First-principles data

r2SCAN+rVV10 gives a-Ta₂O₅-ZrO₂-HfO₂-Y₂O₃ (molar ratio 26.8:37.9:31.4:3.9) (remark: a learned potential made the glass) a material density of 7.599 g cm⁻³, a modulus of elasticity of 126.530 GPa, an average cation coordination number of 6.333, an average bond length of 2.088 angstrom and a formation energy of -3.416 eV per atom.

r²SCAN gives orthorhombic BaLaAg₂ (space group No. 31) an average Ba Bader charge of 1.08 e, an average La Bader charge of 1.29 e and an average Ag Bader charge of -1.18 e.

r²SCAN predicts that trigonal Bi₂O₂S (space group No. 164) has a wavenumber ν̃ of the most intense IR line of 121 1/cm, an intensity of the strongest infrared line of 2792 km/mol, an IR intensity summed over all modes of 7140 km/mol and a highest polar longitudinal optical phonon frequency of 491 1/cm.

HSE predicts that monoclinic RbKOsO₂F₄ (space group No. 8) has a unit-cell parameter a of 10.06 angstrom, a unit cell dimension b of 6.111 angstrom, a c-axis length of 4.820 angstrom, a D_calc of 4.743 g cm⁻³, an average nearest-neighbour interatomic distance of 2.115 angstrom and an interaxial angle β in the conventional cell of 92.22 deg.

r2SCAN with HSE06 band edges gives a native O interstitial in monoclinic La₂YRhO₆ (space group No. 14) (in the growth that favours it most) (remark: further charges may be stable) a formation energy at the VBM for charge state 0 of 1.99 eV, a formation energy at the VBM for charge state -1 of 3.53 eV and a formation energy at the VBM for charge state -2 of 4.93 eV.

r²SCAN gives hexagonal La₃ZnAl₃Ge₂ (space group No. 189) a distance between the nearest zinc and aluminum atoms of 2.76 angstrom, a distance between the nearest aluminum and germanium atoms of 2.93 angstrom and a distance between the nearest lanthanum and zinc atoms of 2.98 angstrom.

HSE06 with spin–orbit coupling gives n-type carriers in orthorhombic Li₂O (space group No. 62) a thermoelectric power at 300 K and a carrier density of 1e+18 cm⁻³ of -461 μV K⁻¹, a thermoelectric power at 300 K and a carrier density of 1e+19 cm⁻³ of -267 μV K⁻¹, a thermoelectric power at 300 K and a carrier density of 1e+20 cm⁻³ of -101 μV K⁻¹ and a thermoelectric power at 300 K and a carrier density of 1e+21 cm⁻³ of -25 μV K⁻¹.

r²SCAN predicts that monoclinic CaBe(PO₄)F (space group No. 14) has a highest polar longitudinal optical phonon frequency of 1190 1/cm.

HSE predicts that monoclinic K₂CrPu₃O₁₂ (space group No. 12) has a calculated direct gap Eg^dir of 1.95 eV.

r²SCAN predicts that Al4NP2Sb (space group P-4m2) (+0.8% biaxial strain in the (110) plane) has a lowest zone-center optical phonon frequency (negative if imaginary) of 73.07 1/cm.

r2SCAN with HSE06's shift gives amorphous Si29Sb9Sn8Te54 (remark: a learned potential made the glass) a real part of the refractive index at 1550 nm of 3.597.

r²SCAN gives La2Cu15Ag2 (space group R-3m) a volume per atom of 15 Å3/atom.

HSE predicts that hexagonal ZnTe (space group No. 181) (+2.25% shear strain between [0001] and [1-100]) has a lowest zone-center optical phonon frequency (negative if imaginary) of 50.82 1/cm.

r2SCAN+rVV10 predicts that rhombohedral Rb₇TlGe₇SiTe₁₂ (space group No. 146) has a ΔHf of -0.5 eV per atom.

r²SCAN predicts that monoclinic Ag₂Zn₂TeO₆ (space group No. 12) (remark: without LO-TO splitting) has a highest-frequency Γ mode without LO–TO splitting of 667 1/cm.

r²SCAN predicts that tetragonal Na₅ErMo₄O₁₆ (space group No. 88) has an electron Fröhlich parameter αe of 6.13, a Frohlich coupling strength for holes of 8.85 and a mean LO phonon frequency ωLO of 52 meV.